Simulation summary

r2SCAN+U run on K2PbPuCl8 in P2/m finished: magnetic moment per formula unit = 4.00 μB
DFT (r2SCAN) run on Zn2Ga4Se5S3 in Cm finished: magnetic moment per formula unit = 0.00 μB